La3SeO3 (space group R-3, #148), substitutional N on the O site (N(O)), 4.17% N
functional: PBEsol+D3(BJ)
net spin moment of the cell: 1.009 μB
largest spin moment on one atom: 0.127 μB

RuIrCo (space group I4mm, #107), neutral Co vacancy (V(Co)), 27-atom cell
functional: PBEsol
remark: doubtful
net spin moment of the cell: 8.991 μB

Cs2AgNbS4 (space group P-1, #2), substitutional Pb on the Ag site (Pb(Ag)), 1 in 4
functional: r2SCAN+rVV10
net spin moment of the cell: 1 μB
largest spin moment on one atom: 0.244 μB

ZrP2S6 (space group P4_2/m, #84), substitutional Pb on the P site (Pb(P)), 1 in 8
functional: r²SCAN
net spin moment of the cell: 1 μB
largest spin moment on one atom: 0.365 μB

Ti4SnTe8 (space group I-4m2, #119), neutral antisite Ti on the Te sublattice (Ti(Te)) (3-fold site), 26-atom cell
functional: PBEsol
remark: doubtful: this method may have relaxed the cell to another structure than the given one
net spin moment of the cell: 4.997 μB
largest spin moment on one atom: 1.525 μB

rhombohedral LAO (space group R-3c, #167), substitutional Ta on the Al site (Ta(Al)), 1 in 8
functional: mBEEF
net spin moment of the cell: 1.999 μB

VCrPd14 (space group P4/mmm, #123), neutral Pd vacancy (Vac(Pd)) (site 4 of 5), 32-atom cell
functional: TASK
remark: doubtful
net spin moment of the cell: 7.639 μB

InGa4N5 (space group Cm, #8), substitutional Mn on the Ga site (Mn(Ga)) (site 3 of 4), 1 in 12
functional: optB88-vdW
net spin moment of the cell: 4 μB
largest spin moment on one atom: 3.548 μB

2H-BaNiO3 (space group P63/mmc), Cr substituting for Ni, 1 in 6
functional: PBEsol+SOC
net spin moment of the cell: 2 μB
largest spin moment on one atom: 1.507 μB
largest orbital moment on one atom, in size: 0.012 μB

delafossite copper gallium oxide, substitutional Hg on the Ga site (Hg(Ga)), 25% Hg
functional: TM
remark: doubtful: the moment doesn't fit the electron count, so bands are partly filled on this k-mesh
net spin moment of the cell: 0.740 μB
largest spin moment on one atom: 0.107 μB

O2I (space group P21/c), neutral I vacancy (4-fold site), 24-atom cell
functional: rVV10
net spin moment of the cell: 1 μB
largest spin moment on one atom: 0.227 μB

RbH4VO2F4 (space group C2/c, #15), neutral F vacancy (Vac(F)) (site 1 of 2), 24-atom cell
functional: r²SCAN
net spin moment of the cell: 5 μB
largest spin moment on one atom: 2.219 μB